Computed values

Ba2GaSbO in P21/m
functional: r2SCAN+rVV10
V_zz at the Ga nucleus: -10.2 ×10²¹ V/m²
Ga-site field-gradient asymmetry parameter: 0.22
Ga NQCC (absolute value): 42.1 MHz
position of the highest-frequency peak in the gallium NQR spectrum: 21.2 MHz
V_zz at the Sb nucleus: -17.1 ×10²¹ V/m²
Sb-site field-gradient asymmetry parameter: 0.37

monoclinic Cs2Rb3H5 in C2/m
functional: r2SCAN+rVV10
V_zz at the Cs nucleus: -1.11 ×10²¹ V/m²
Cs-site field-gradient asymmetry parameter: 0.08
Cs NQCC (absolute value): 0.092 MHz
position of the highest-frequency peak in the cesium NQR spectrum: 0.020 MHz

trigonal V2CSe2 in P-3m1
functional: r2SCAN+rVV10
V_zz at the V nucleus: -0.86 ×10²¹ V/m²
V-site field-gradient asymmetry parameter: 0.23
V NQCC (absolute value): 1.08 MHz
position of the highest-frequency peak in the vanadium NQR spectrum: 0.230 MHz
V_zz at the C nucleus: 0.33 ×10²¹ V/m²
C-site field-gradient asymmetry parameter: 0.10

monoclinic Li5NpO6 in C2/m
functional: r2SCAN
V_zz at the Np nucleus: 18.8 ×10²¹ V/m²
Np-site field-gradient asymmetry parameter: 0.24

hexagonal LaSc2Zn6 in P6/mmm
functional: r2SCAN
V_zz at the La nucleus: 19.7 ×10²¹ V/m²
La-site field-gradient asymmetry parameter: 0.00
La NQCC (absolute value): 98.0 MHz
position of the highest-frequency peak in the lanthanum NQR spectrum: 21.0 MHz
V_zz at the Sc nucleus: -2.20 ×10²¹ V/m²
Sc-site field-gradient asymmetry parameter: 0.00

C17H13N3O in P-1
functional: r2SCAN+rVV10
V_zz at the O nucleus: -14.6 ×10²¹ V/m²
O-site field-gradient asymmetry parameter: 0.24
O NQCC (absolute value): 9.02 MHz
position of the highest-frequency peak in the oxygen NQR spectrum: 2.67 MHz

monoclinic Ti5Nb2Mo2 in C2/m
functional: r2SCAN
V_zz at the Nb nucleus: -2.82 ×10²¹ V/m²
Nb-site field-gradient asymmetry parameter: 0.08
Nb NQCC (absolute value): 21.8 MHz
position of the highest-frequency peak in the niobium NQR spectrum: 3.63 MHz
V_zz at the Mo nucleus: 2.79 ×10²¹ V/m²
Mo-site field-gradient asymmetry parameter: 0.40

orthorhombic Mg7Ag2Zn2 in Imm2
functional: r2SCAN
V_zz at the Ag nucleus: 1.32 ×10²¹ V/m²
Ag-site field-gradient asymmetry parameter: 0.35

orthorhombic La2Mg4RhAg in Amm2
functional: r2SCAN
V_zz at the Rh nucleus: 15.7 ×10²¹ V/m²
Rh-site field-gradient asymmetry parameter: 0.41
V_zz at the Ag nucleus: 11.7 ×10²¹ V/m²
Ag-site field-gradient asymmetry parameter: 0.27

triclinic Ti2VO3(PO4) in P1
functional: r2SCAN+U
V_zz at the V nucleus: -3.87 ×10²¹ V/m²
V-site field-gradient asymmetry parameter: 0.69
V NQCC (absolute value): 4.87 MHz
position of the highest-frequency peak in the vanadium NQR spectrum: 0.991 MHz
V_zz at the P nucleus: 2.03 ×10²¹ V/m²
P-site field-gradient asymmetry parameter: 0.87

tetragonal CaNiAsN in P4/nmm
functional: r2SCAN
V_zz at the N nucleus: 4.60 ×10²¹ V/m²
N-site field-gradient asymmetry parameter: 0.00
N NQCC (absolute value): 2.27 MHz
position of the highest-frequency peak in the nitrogen NQR spectrum: 1.71 MHz

AgGa4Al3 in C2/m
functional: r2SCAN
V_zz at the Ag nucleus: 1.30 ×10²¹ V/m²
Ag-site field-gradient asymmetry parameter: 0.03